Calculated properties

At the r²SCAN level, Mn3Al10 in P63/mmc shows a Cv (T = 50 K) of 30 J/(mol K), a Cv (T = 100 K) of 133 J/(mol K), a Cv (T = 200 K) of 248 J/(mol K), a Cv (T = 298 K) of 286 J/(mol K), a Cv (T = 600 K) of 313 J/(mol K) and a Cv (T = 1000 K) of 321 J/(mol K).
At the r²SCAN level, Hf2PdZn2 in P4/mbm shows a convex hull distance ΔE_hull of 62 meV/atom, an atomization energy per atom of 4.34 eV per atom, a total density of states (TDOS) at EF of 0.58 per eV per atom, a γ_band of 6.80 mJ/(mol K²), a volumetric mass density of 11.51 g/cm^3 and a formation enthalpy with spin-orbit coupling of -0.389 eV per atom.
According to PBEsol+DMFT, L12 TaCo3 in Pm-3m ((111) biaxial strain, ε = +1.6%) has an electronic specific heat coefficient Cel/T of 12.180 mJ/(mol K²).
According to r2SCAN+rVV10, CsAgNpS3 in Cmcm has a S_vib(50 K) of 37.2 J/(mol K), a S_vib(100 K) of 90.6 J/(mol K), a S_vib(200 K) of 171.0 J/(mol K), a S_vib(298 K) of 225.6 J/(mol K), a S_vib(600 K) of 327.0 J/(mol K) and a S_vib(1000 K) of 402.6 J/(mol K).
At the r²SCAN level, Ba2In2O5 in Pmm2 shows a Cv (T = 50 K) of 52.2 J/(mol K), a Cv (T = 100 K) of 112.5 J/(mol K), a Cv (T = 200 K) of 170.1 J/(mol K), a Cv (T = 298 K) of 193.5 J/(mol K), a Cv (T = 600 K) of 215.1 J/(mol K) and a Cv (T = 1000 K) of 221.4 J/(mol K).
According to r2SCAN+rVV10, harmonic, Cs8AuTl6In5 in R-3c (element: Au) has a vibrational zero-point energy at the r²SCAN level of 11.0 meV/atom, a lattice vibrational entropy (r2SCAN, T = 298 K) of 1194 J/(mol K), an average vibrational frequency of Au (r2SCAN) of 35 cm⁻¹, a mean force constant of Au (r2SCAN) of 16 N/m, an RMS displacement of Au along one axis at 0 K (r2SCAN) of 0.0538 Å and an RMS displacement of Au along one axis at 298 K (r2SCAN) of 0.221 Å.
At the r²SCAN level, Y2Mg3Ru2 in C2/m shows a convex hull distance ΔE_hull of 19 meV/atom, an atomization energy per atom of 3.91 eV per atom, a total density of states (TDOS) at EF of 0.63 per eV per atom, a γ_band of 10.43 mJ/(mol K²) and a volumetric mass density of 4.92 g/cm^3.
At the PBEsol+DMFT level, a nanosheet of alpha-RuI3 in R-3 (1L) shows an electronic specific heat coefficient Cel/T of 31.048 mJ/(mol K²).
At the r2SCAN+U+rVV10 level, K3Ag2FeCl9 in C2/m shows a convex hull distance ΔE_hull of 21 meV/atom, a total density of states (TDOS) at EF of 0.12 per eV per atom, a γ_band of 4.3 mJ/(mol K²) and a volumetric mass density of 3.14 g/cm^3.
According to r2SCAN+rVV10, a-Te51As27Ge22 (remark: a learned potential made the glass) has a phonon entropy at 300 K of 5.38 k_B per atom and a ZPE of 22.4 meV/atom.
At the PBEsol+DMFT level, Ag5CoSn2 in R3m shows an electronic specific heat coefficient Cel/T of 20.056 mJ/(mol K²).
At the r²SCAN level, HfIrGa in Pnma shows a convex hull distance ΔE_hull of 44 meV/atom, an atomization energy per atom of 6.32 eV per atom, a total density of states (TDOS) at EF of 0.46 per eV per atom, a γ_band of 3.30 mJ/(mol K²), a volumetric mass density of 14.39 g/cm^3 and a formation enthalpy with spin-orbit coupling of -0.880 eV per atom.
According to PBEsol+DMFT, the (010) surface of CrCo2 in Cmcm (film thickness 12.8 Å) has an electronic specific heat coefficient Cel/T of 20.751 mJ/(mol K²).
According to r²SCAN, Ba3Al2N4 in Pnna has a Cv (T = 50 K) of 50.4 J/(mol K), a Cv (T = 100 K) of 91.8 J/(mol K), a Cv (T = 200 K) of 147.6 J/(mol K), a Cv (T = 298 K) of 178.2 J/(mol K), a Cv (T = 600 K) of 210.6 J/(mol K) and a Cv (T = 1000 K) of 218.7 J/(mol K).
At the r²SCAN level, Ni2Ta9Se6 in P-62m shows a convex hull distance ΔE_hull of 27 meV/atom, an atomization energy per atom of 6.25 eV per atom, a total density of states (TDOS) at EF of 0.38 per eV per atom, a γ_band of 15.3 mJ/(mol K²), a volumetric mass density of 11.43 g/cm^3 and a formation enthalpy with spin-orbit coupling of -0.595 eV per atom.
At the r²SCAN level, Sr2AuGa in P21/m shows a convex hull distance ΔE_hull of 50 meV/atom, an atomization energy per atom of 3.07 eV per atom, a total density of states (TDOS) at EF of 0.65 per eV per atom, a γ_band of 6.08 mJ/(mol K²), a volumetric mass density of 6.03 g/cm^3 and a formation enthalpy with spin-orbit coupling of -0.621 eV per atom.